Computed values

According to hybrid DFT (HSE06), orthorhombic ZrMoSi$_{2}$ (Pmm2, orthorhombic) (remark: doubtful: it includes the strain energy of another functional's geometry) has a ΔE$_{f}$ of -0.4 eV/atom.
According to DFT (r2SCAN), Hf3In4 (P4/mbm) has an electronic DOS in a window of about ±0.4 eV centered on the Fermi energy of 0.619 states/eV per atom.
According to DFT (r2SCAN), Pt2CuSn (P4/mmm) has an ω$_{p}$ of 6.48 eV, a root mean square (RMS) electron velocity on the Fermi surface of 9.44 ×10⁵ m/s, a ρ·λ of 11.4 ×10⁻¹⁶ Ω m², a min. plasma freq. of 5.39 eV, a largest intraband plasma frequency of 8.24 eV and a ρλ product along the best axis of 7.11 ×10⁻¹⁶ Ω m².
According to hybrid DFT (HSE06), the point defect N$_\text{O}$ in L-SbOF (Pnma, orthorhombic) has a (+3/+1) defect level above the top of the valence band of 0.22 eV, a (+3/+1) defect level below the bottom of the conduction band of 3.97 eV, a (+1/0) defect level above the top of the valence band of 0.72 eV, a donor ionization energy (+1/0) of 3.46 eV, an acceptor ionization energy (0/-1) of 0.77 eV and a (0/-1) defect level below the bottom of the conduction band of 3.42 eV.
According to MACE-MPA-0 (machine-learned potential), tetragonal Hf$_{2}$ZrSnO$_{8}$ (P-42m, tetragonal) has an atomic volume of 11 Å³ per atom.
According to r²SCAN+D4, tetragonal AlTa$_{52}$Se$_{27}$ (I4, tetragonal) has an E$_{exf}$ per unit area of 6.6 meV Å⁻² and an exfoliation energy without dispersion correction of 2 meV Å⁻².
According to DFT (r2SCAN), a-FeZrC (atomic ratio Fe:Zr:C = 74:17:9) (remark: a learned potential made the glass) has a harmonic phonon specific heat at 100 K of 0.230 J g⁻¹ K⁻¹, a harmonic phonon specific heat at 150 K of 0.308 J g⁻¹ K⁻¹, a harmonic phonon specific heat at 200 K of 0.349 J g⁻¹ K⁻¹, a harmonic phonon specific heat at 250 K of 0.374 J g⁻¹ K⁻¹, a harmonic phonon specific heat at 300 K of 0.389 J g⁻¹ K⁻¹ and a harmonic phonon specific heat at 400 K of 0.405 J g⁻¹ K⁻¹.
At the DFT (r2SCAN) level, rhombohedral Ti$_{2}$PtN (R-3m, rhombohedral) shows a DOS at the Fermi level (SOC included) of 0.55 per eV per atom and a cohesive energy per atom with spin-orbit coupling (SOC) of 6.20 eV/atom.
At the r²SCAN+rVV10 level, monoclinic Cd$_{2}$ZnTe$_{3}$ (Cc, monoclinic) shows a ΔE$_{f}$ of -0.5 eV/atom.
At the DFT (r2SCAN) level, monoclinic Ti$_{2}$Pd$_{5}$Pt$_{5}$ (C2/m, monoclinic) shows a ΔE$_{f}$ of -0.6 eV/atom.
At the r²SCAN+rVV10 level, tetragonal ordered Mg$_{0.75}$Cd$_{0.25}$Te (P-4m2, tetragonal) shows a F$_{vib}$(50 K) of 26 meV/atom, a F$_{vib}$(100 K) of 19 meV/atom, a F$_{vib}$(200 K) of -6 meV/atom, a F$_{vib}$(298 K) of -43 meV/atom, a F$_{vib}$(600 K) of -198 meV/atom and a F$_{vib}$(1000 K) of -464 meV/atom.
According to r²SCAN+rVV10, cubic TiC(100) deposited on SiO$_{2}$(001) [P4$_{1}$2$_{1}$2] has a minimum interfacial distance of 1.84 Å.
When CaF2 (Pnma) is measured, the bulk modulus is 74.5 GPa (PbCl2 type). According to DFT (r2SCAN), CaF2 (Pnma) has a K$_{0}$ of 85 GPa.
According to r²SCAN+rVV10, hexagonal Ru(10-10) deposited on orthorhombic AuSn$_{4}$(001) has an interface separation energy of 3.22 J m-2, a minimum interfacial distance of 2.62 Å and a Φ(Ru) − Φ(AuSn$_{4}$) of 0.591 eV.
According to PET-OMAD-S (machine-learned potential), Zr2V4TaMoGe4 (I4mm) has a frequency of the lowest Γ-point optical mode (negative values denote imaginary frequencies) of 68.74 1/cm.
According to DFT (r2SCAN), RuAgSn4 (I4/mcm) has an average net Bader charge per Ru atom of -0.72 e, an average net Bader charge per Ag atom of -0.18 e and an average net Bader charge per Sn atom of 0.22 e.